Calculated properties

orthorhombic lutetium manganese oxide (LuMnO3) (Pnma, no. 62) by HSE06 hybrid DFT -> band gap narrowing due to parallel spin alignment (HSE06) 0.77 eV, HSE06 band gap in the ferromagnetic state 1.93 eV